First-principles data

compound  space group  theory  result
C$_{16}$H$_{13}$FN$_{2}$O$_{2}$  P$\bar{1}$  r2SCAN+rVV10  electrons per atom (filled shells, N 2p) 3.8; band centre from the valence band top (filled shells, N 2p) -4.74 eV; electrons per atom (filled shells, F 2p) 5.3; band centre from the valence band top (filled shells, F 2p) -6.01 eV
Cs$_{3}$SnPS$_{7}$  P$\bar{1}$  r2SCAN+rVV10  electrons per atom (filled shells, S 3p) 4.7; band centre from the valence band top (filled shells, S 3p) -1.92 eV
Ce2Pt2Pb  P4/mbm  DFT (r2SCAN)  electrons per atom (filled shells, Pb 6s) 1.6; band centre from the Fermi level (filled shells, Pb 6s) -8.79 eV; electrons per atom (filled shells, Pb 6p) 2.6; band centre from the Fermi level (filled shells, Pb 6p) -2.39 eV
C20H28Br2N8  P-1  r2SCAN+rVV10  electrons per atom (filled shells, Br 4p) 5.1; band centre from the valence band top (filled shells, Br 4p) -1.92 eV
ruarsite (RuAsS)  P21/c  DFT (r2SCAN)  electrons per atom (filled shells, Ru 4d) 7.2; band centre from the valence band top (filled shells, Ru 4d) -2.40 eV; electrons per atom (filled shells, As 4s) 1.7; band centre from the valence band top (filled shells, As 4s) -10.56 eV; electrons per atom (filled shells, As 4p) 3.2; band centre from the valence band top (filled shells, As 4p) -3.20 eV
C5H4NO3PSn  P21/c  r2SCAN+rVV10  electrons per atom (filled shells, N 2p) 3.6; band centre from the valence band top (filled shells, N 2p) -4.63 eV; electrons per atom (filled shells, H 1s) 0.7; band centre from the valence band top (filled shells, H 1s) -6.42 eV; electrons per atom (filled shells, Sn 5s) 1.7; band centre from the valence band top (filled shells, Sn 5s) -3.19 eV
CsPo2O6  Fd-3m  DFT (r2SCAN)  electrons per atom (filled shells, Cs 5p) 6.0; band centre from the Fermi level (filled shells, Cs 5p) -7.06 eV; electrons per atom (filled shells, Po 6p) 1.3; band centre from the Fermi level (filled shells, Po 6p) -5.67 eV; electrons per atom (filled shells, O 2p) 4.9; band centre from the Fermi level (filled shells, O 2p) -2.90 eV
Au$_{2}$Al  Cmc2$_{1}$  DFT (r2SCAN)  electrons per atom (filled shells, Au 5d) 9.6; band centre from the Fermi level (filled shells, Au 5d) -5.48 eV; electrons per atom (filled shells, Al 3p) 2.5; band centre from the Fermi level (filled shells, Al 3p) -4.64 eV
Fe$_{2}$AuCl$_{6}$  C2  r2SCAN+U+rVV10  electrons per atom (filled shells, Fe 3d) 6.1; band centre from the valence band top (filled shells, Fe 3d) -4.91 eV; electrons per atom (filled shells, Au 5d) 9.6; band centre from the valence band top (filled shells, Au 5d) -2.01 eV; electrons per atom (filled shells, Cl 3p) 5.5; band centre from the valence band top (filled shells, Cl 3p) -2.95 eV
Li$_{2}$Sc$_{2}$PdPtAl$_{2}$  P$\bar{4}$m2  DFT (r2SCAN)  electrons per atom (filled shells, Sc 3d) 1.8; band centre from the Fermi level (filled shells, Sc 3d) -1.92 eV; electrons per atom (filled shells, Pd 4d) 9.3; band centre from the Fermi level (filled shells, Pd 4d) -3.54 eV; electrons per atom (filled shells, Pt 5d) 9.0; band centre from the Fermi level (filled shells, Pt 5d) -3.73 eV
Eu$_{6}$OsO$_{12}$  R$\bar{3}$  DFT (r2SCAN)  electrons per atom (filled shells, Eu 5d) 1.1; band centre from the Fermi level (filled shells, Eu 5d) -3.43 eV; electrons per atom (filled shells, Eu 4f) 6.2; band centre from the Fermi level (filled shells, Eu 4f) -1.21 eV; electrons per atom (filled shells, Os 5d) 5.0; band centre from the Fermi level (filled shells, Os 5d) -5.35 eV
FrK2Sc(PO4)2  P-3m1  DFT (r2SCAN)  electrons per atom (filled shells, K 3p) 6.0; band centre from the valence band top (filled shells, K 3p) -11.84 eV; electrons per atom (filled shells, Sc 3d) 1.2; band centre from the valence band top (filled shells, Sc 3d) -3.67 eV; electrons per atom (filled shells, P 3p) 1.1; band centre from the valence band top (filled shells, P 3p) -4.83 eV